trigonal SbBP2 [P3m1]
functional: r²SCAN
unit cell volume: 81.33 Å³
number of atoms in the cell: 4

tetragonal Li2AgAsS4 [I-42m]
functional: PET-MAD-S 1.6 (machine-learned potential)
unit cell volume: 333.4 Å³
number of atoms in the cell: 16
volume per atom: 20.84 Å³

hexagonal MgZnSe2 [P-6m2]
functional: LDA
unit cell volume: 91.23 Å³
number of formula units Z: 1

monoclinic ScGaAl2N4 [Pm]
functional: PBE
unit cell volume: 95.04 Å³
number of atoms in the cell: 8

orthorhombic zirconium monosilicide (ZrSi) [Cmmm]
functional: r²SCAN
unit cell volume (Z = 2): 73.14 Å³

C15 TaCo2 [Fd-3m]
functional: r²SCAN
unit cell volume (Z = 8): 307.9 Å³

monoclinic Cs3(H2S)3(SeH)2Br [Cm]
functional: HSE06
unit cell volume (Z = 2): 981.9 Å³

LuPd3B [Pm-3m]
functional: PBEsol
remark: doubtful
unit cell volume (5 atoms): 75.61 Å³

monoclinic TaNb3P4 [C2]
functional: PET-OMAD-S (machine-learned potential)
unit cell volume: 248.6 Å³
number of formula units Z: 2
volume per atom: 15.54 Å³

tetragonal SrMgCuGe2 [I-4m2]
functional: r²SCAN
unit cell volume: 206.0 Å³
number of formula units Z: 2

InGa2 [Fd-3m]
functional: PET-OMAD-S (machine-learned potential)
unit cell volume: 498.6 Å³
number of atoms in the cell: 24

orthorhombic Ge5Si4C [Imm2]
functional: PET-OMat-S (machine-learned potential)
unit cell volume: 393.0 Å³
number of atoms in the cell: 20
volume per atom: 19.65 Å³

alpha-tungsten(VI) oxide [P4/ncc]
functional: PBEsol
unit cell volume (16 atoms): 215.3 Å³

orthorhombic Na2CdBr3Cl [Amm2]
functional: r²SCAN
unit cell volume (14 atoms): 397.3 Å³

tetragonal CrMoO6 [P4212]
functional: PBEsol
remark: doubtful: it relaxed to a cell whose proportions differ from the given one's by over 8%
unit cell volume: 217.7 Å³
number of formula units Z: 2

tetragonal Ba5Co2O10 [I422]
functional: r²SCAN+U
unit cell volume (Z = 2): 637.5 Å³
volume per atom: 18.75 Å³

orthorhombic Sc2Ti2SiGe [Imma]
functional: r²SCAN
unit cell volume: 440.7 Å³
number of atoms in the cell: 24
volume per atom: 18.36 Å³

orthorhombic TiTaCoAl3 [Amm2]
functional: r²SCAN
unit cell volume: 176.5 Å³
number of formula units Z: 2

trigonal PdIn2GeTe5 [P3m1]
functional: r²SCAN+rVV10
unit cell volume (9 atoms): 243.6 Å³

K2NiF4-type strontium orthotitanate
functional: r²SCAN
unit cell volume (Z = 2): 190.3 Å³
volume per atom: 13.59 Å³

monoclinic Au2CuSn4 [C2/m]
functional: PET-OMAD-S (machine-learned potential)
unit cell volume: 308.8 Å³
number of formula units Z: 2

rhombohedral KAlSbH [R3m]
functional: MACE-MPA-0+D3(BJ) (machine-learned potential)
unit cell volume (hexagonal axes): 301.0 Å³
number of formula units Z: 3
volume per atom: 25.08 Å³

orthorhombic ordered NbAs0.125P0.875 [Cmm2]
functional: HSE12s
unit cell volume (32 atoms): 504.9 Å³

α-antimony(III) telluride
functional: rev-vdW-DF2
unit cell volume (hexagonal axes, Z = 3): 489.9 Å³
volume per atom: 32.66 Å³

L10 NbIr
functional: B3LYP
unit cell volume (Z = 1): 32.50 Å³

Pt6Ge5 [P21/m]
functional: r²SCAN
unit cell volume: 364.5 Å³
number of atoms in the cell: 22
volume per atom: 16.57 Å³

alpha-cesium antimony chloride [P321]
functional: revPBE
unit cell volume (14 atoms): 568.0 Å³

hexagonal YGa2 [P6/mmm]
functional: r²SCAN
unit cell volume (3 atoms): 62.73 Å³

rhombohedral Ru2Cu3 [R-3m]
functional: CHGNet 0.3.0 (machine-learned potential)
unit cell volume (hexagonal axes, 15 atoms): 194.5 Å³

rhombohedral aluminum (Al) [R-3m]
functional: PBEsol
unit cell volume (hexagonal axes, 36 atoms): 835.3 Å³
volume per atom: 23.20 Å³

hexagonal BaAuGe [P63/mmc]
functional: LDA
unit cell volume: 159.8 Å³
number of atoms in the cell: 6
volume per atom: 26.63 Å³

monoclinic BaTeCl6 [C2]
functional: PBEsol
unit cell volume (16 atoms): 483.1 Å³